First-principles data

CGeSi₄ (space group #8) | PBE | unit cell volume (Z = 2): 204.5 Å³
GeSi₂ (space group #11) | PBEsol | volume of the conventional unit cell: 250.2 Å³ | number of atoms in the cell: 12